Within GGA-PBEsol, orthorhombic Ga$_3$InFe$_2$Mn$_2$ (Fmmm, orthorhombic) (remark: not the ground state) is found to have a cell volume of 428.2 Å³ and a number of formula units Z of 4.
tetragonal HgK$_2$Te$_2$ (I4/mmm, tetragonal) was studied in MACE-MPA-0 (machine-learned potential) (remark: doubtful: it relaxed to a cell whose proportions differ from the given one's by over 8%), where its unit cell volume equals 503.4 Å³, its number of atoms in the cell equals 10 and its volume per atom equals 50.34 Å³.
Within r2SCAN+U, trigonal Ti$_{12}$Cu$_9$Er$_2$O$_{36}$ (P$\bar{3}$, trigonal) is found to have a unit cell volume of 601.8 Å³ and a number of formula units Z of 1.
Within revPBE, TiPtSi (F-43m) is found to have a unit cell volume of 208.5 Å³, a number of atoms in the cell of 12 and a volume per atom of 17.37 Å³.
Within HSE06, monoclinic TaScO$_4$ (P2$_1$/c, monoclinic) is found to have a unit cell volume (12 atoms) of 142.0 Å³ and a volume per atom of 11.84 Å³.
Within PET-OMAD-S (machine-learned potential), tetragonal BeMgSe$_2$ (I$\bar{4}$2d, tetragonal) is found to have a volume of the unit cell of 336.3 Å³ and a number of formula units Z of 4.
tetragonal SnGa$_4$Ba$_4$Se$_{12}$ (P$\bar{4}$2$_1$c, tetragonal) was studied in r2SCAN+rVV10, where its unit cell volume equals 1211 Å³, its number of atoms in the cell equals 42 and its volume per atom equals 28.83 Å³.
trigonal InGdI (P$\bar{3}$m1, trigonal) was studied in r2SCAN+rVV10, where its unit cell volume (6 atoms) equals 199.7 Å³.
tetragonal SnNiCu$_2$ (P4/mmm, tetragonal) was studied in HSE06, where its unit-cell volume equals 54.82 Å³ and its number of formula units Z equals 1.
3R-Co$_7$Gd$_2$ was studied in r²SCAN, where its volume of the unit cell (hexagonal axes, Z = 6) equals 784.6 Å³.
Within r²SCAN, V3Pd (Cmmm) is found to have a cell volume V (8 atoms) of 110.2 Å³.
Within mBEEF, 2H-SiC is found to have a conventional cell volume (4 atoms) of 40.98 Å³.